DFT results

r2SCAN gives CoGaCrO₄ in P4₁22, tetragonal a site-averaged Co spin moment (incl. induced contributions) of 2.94 Bohr magnetons and a site-averaged Cr spin moment (incl. induced contributions) of 2.94 Bohr magnetons. r2SCAN with HSE06 band edges gives the point defect Hᵢ in beta-RbNdMo₂O₈ (in the growth that favours it most) a formation energy in the +1 charge state with the Fermi level at the valence band maximum of -2.16 eV, a formation energy in the 0 charge state with the Fermi level at the valence band maximum of 1.77 eV and a formation energy in the -1 charge state with the Fermi level at the valence band maximum of 6.25 eV. PBEsol predicts that MgPb₂ZnTe₄ in P3m1, trigonal has a formation energy from the elements of -0.32 eV/atom. r2SCAN predicts that Ag2NiCr2S6 in C2/m has a calculated E_g of 0.58 eV. PBEsol gives Hf2TaW2N5 in P3m1 an average DOS within approximately ±0.2 eV of the Fermi level of 0.291 states/eV per atom, a Voigt–Reuss–Hill shear modulus of 195.7 GPa, a VRH Young's modulus of 489.3 GPa, a C11 of 592.4 GPa, a C12 of 192.8 GPa and a C13 of 163.9 GPa. r2SCAN gives RbBa2PtO4 in I4/mmm a Pt-site μ_spin magnitude (incl. SOC) of 0.25 Bohr magnetons. v2-sregTM predicts that SmFe2C2 in I4/mmm (+3% biaxial strain in the (100) plane, other dimensions held) has a magnetic moment of 1.08 Bohr magnetons per atom. r2SCAN+rVV10 predicts that Ir₂WTe₆ in P3̄1m, trigonal has a mean atomic volume of 25.7 Å³/atom. r2SCAN+rVV10 predicts that Ba₃ScP₃ in Pnma, orthorhombic has a distance to the convex hull of 0.0 meV atom⁻¹, a cohesive energy E_c of 4.47 eV/atom and a density ρ of 4.14 g/cm³. r2SCAN gives Sr₃Sc₂O₅Cl₂ in I4/mmm, tetragonal an energy offset between the first and second valence bands of 0.01 eV. r2SCAN+U+rVV10 predicts that TlFe₂I₈ in C2/m, monoclinic has a distance to the convex hull of 107 meV atom⁻¹, a density ρ of 4.95 g/cm³ and a formation energy with SOC of -0.254 eV/atom. HSE06 gives RaLa2FeS5 in I4/mcm a calculated E_g of 1.44 eV. r2SCAN predicts that the (111) surface of CoNi in I41/amd has a surface energy σ of 2.55 J/m². r2SCAN+rVV10 predicts that Mg₂Cd₂TeSe₃ in C2, monoclinic (at 300 K) has a κ_L along a in a single 100 nm grain of 2.1 W/m-K, a b-axis κ_ph within one 100 nm crystallite of 2.2 W/m-K and a phonon thermal conductivity in the c direction inside one 100 nm grain of 2.2 W/m-K. r2SCAN+U gives MgFeSnF₆ in C2, monoclinic a bulk/shear modulus ratio of 2.81, a longitudinal wave velocity of 4.71 km/s, a transverse sound velocity of 2.31 km/s, an average elastic wave velocity v_m of 2.60 km/s, a Debye temperature θ_D of 320 K and a minimum lattice thermal conductivity of 0.89 W/m-K. r2SCAN gives Ti₂CuZn in P4/mmm, tetragonal a formation energy from the elements of -0.16 eV/atom. HSE06 predicts that TlPr(SeO₃)₂ in C2/c, monoclinic (remark: 4f levels left out) has a calculated E_g of 4.84 eV. r2SCAN gives Ag2PO3F in C2/c a P-site V_zz of 7.62 ×10²¹ V/m², a P quadrupolar asymmetry parameter η_Q of 0.04, a F-site V_zz of 17.1 ×10²¹ V/m² and a F quadrupolar asymmetry parameter η_Q of 0.06. r2SCAN with HSE06's shift gives amorphous In₂₈.₁Sn₈Ge₁.₉O₆₂ (remark: a learned potential made the glass) a refractive index (633 nm) of 2.119. r2SCAN predicts that Sc₂SbS in Pmmn, orthorhombic has a calculated E_g of 0.00 eV. r2SCAN predicts that Ni5Zn2GaB2 in P4/mbm has a wavelength of the reflectance dip of 400 nm and a reflectivity at the dip of 33 %. r2SCAN+rVV10 predicts that CuH10C10P2O2I in C2 has a distance to the convex hull of 258 meV atom⁻¹, a cohesive energy E_c of 4.71 eV/atom, a density ρ of 2.19 g/cm³ and a formation energy with SOC of -0.137 eV/atom. r2SCAN with spin–orbit coupling gives Ca(NH₃BH₃)₂(BH₄)₂ in Aea2, orthorhombic a SOC-induced valence-band spin splitting of 0.00 meV and a conduction-electron spin splitting of 0.00 meV. SOGGA predicts that HfZrVN₂ in Cm, monoclinic (on the lattice of HfZrTiN2) has a calculated E_g of 0.00 eV.